Simulation summary

Mo1 O6 Ta2 [P4_2/mnm, #136] | r2SCAN+U | hole mass (in the ab plane) 1.2 m_e | hole mass (along c) 9.2 m_e
F6 Tl3 V1 [R-3m, #166] | r2SCAN+U | hole mass (in the ab plane) 12 m_e
As2 Ga1 Li3 [Ibam, #72] | r2SCAN | hole mass (along c) 0.33 m_e | hole mass (along a) 0.45 m_e | hole mass (along b) 1.1 m_e
Na3WH8 [I-42m] | r2SCAN | hole mass (in the ab plane) 10 m_e | hole mass (along c) 15 m_e
LaGaV2O8 [P-3m1] | r2SCAN | hole mass (in the ab plane) 1.4 m_e
Ge1 K1 O5 Pu1 [C2/c, #15] | r2SCAN | hole mass (at 3° from c) 1.8 m_e | hole mass (at 3° from the normal to the bc plane) 5.9 m_e | hole mass (along b) 16 m_e
Gd1 I1 Li2 O6 [R-3, #148] | r2SCAN | hole mass (in the ab plane) 3.9 m_e | hole mass (along c) 2.5 m_e
NH4NaLi2(SO4)2 [C2] | r2SCAN | hole mass (along b) 5.1 m_e
Cr1 K1 O4 Sn1 [Pm, #6] | r2SCAN+U | hole mass (along b) 2.6 m_e
Bi2ZnMnO6 [R3] | r2SCAN+U | hole mass (in the ab plane) 2.5 m_e | hole mass (along c) 4.7 m_e
KTi4Cl11 [P1] | r2SCAN+U | hole mass (along a) 1.0 m_e
hexagonal Rb3Bi [P63/mmc] | r2SCAN+rVV10 | hole mass (in the ab plane) 2.5 m_e | hole mass (along c) 2.7 m_e
Cs3(B12H12)I [R-3m] | r2SCAN | hole mass (in the ab plane) 1.8 m_e | hole mass (along c) 2.1 m_e
CH5O3P [P2_1/c, #14] | r2SCAN+rVV10 | hole mass (along b) 8.4 m_e | hole mass (at 3° from c) 18 m_e
cobalt sulphate [Pmn2_1, #31] | r2SCAN+U | hole mass (along a) 3.3 m_e | hole mass (along c) 3.8 m_e | hole mass (along b) 8.7 m_e
Co1 O5 Pd1 Sr2 [Cmc2_1, #36] | r2SCAN+U | hole mass (along c) 5.6 m_e | hole mass (along b) 14 m_e | hole mass (along a) 21 m_e
CaGaAlSe4 [P4/nbm] | r2SCAN+rVV10 | hole mass (in the ab plane) 0.58 m_e | hole mass (along c) 1.4 m_e
Li6NClF2 [C2/m] | r2SCAN | hole mass (along b) 1.6 m_e | hole mass (at 11° from c) 5.1 m_e | hole mass (at 11° from the normal to the bc plane) 22 m_e
Br6 K1 Li1 Sb1 [P312, #149] | r2SCAN+rVV10 | hole mass (in the ab plane) 12 m_e
Al1 Ba2 In1 Se5 [Cmc2_1, #36] | r2SCAN+rVV10 | hole mass (along a) 0.70 m_e | hole mass (along c) 2.6 m_e | hole mass (along b) 3.2 m_e
Ca1 O7 P2 Pd1 [Imma, #74] | r2SCAN | hole mass (along a) 0.32 m_e
Cl1 Cu1 Se2 [P2_1/c, #14] | r2SCAN+rVV10 | hole mass (at 4° from a) 0.99 m_e | hole mass (along b) 1.4 m_e | hole mass (at 4° from the normal to the ab plane) 15 m_e
Co1 O3 Pd1 [R-3, #148] | r2SCAN+U | hole mass (in the ab plane) 4.9 m_e | hole mass (along c) 14 m_e
Dion–Jacobson rubidium calcium tantalate | r2SCAN | hole mass (in the ab plane) 2.3 m_e